Computed values

formula	symmetry	theory	result
tetragonal Sc4MgCo3	P4/mmm	r2SCAN	energy above the convex hull 1 meV/atom; E_coh 4.27 eV per atom; Fermi-level density of states 0.33 per eV per atom; Sommerfeld parameter γ from the bare DOS at EF 6.24 mJ/(mol K²); density ρ 4.48 g/cm³
Ba3CaPt2O9	C2/c	r2SCAN	energy above the convex hull 3 meV/atom; E_coh 5.04 eV per atom; Fermi-level density of states 0.44 per eV per atom; Sommerfeld parameter γ from the bare DOS at EF 15.8 mJ/(mol K²); density ρ 7.30 g/cm³; E_form (SOC) -2.060 eV per atom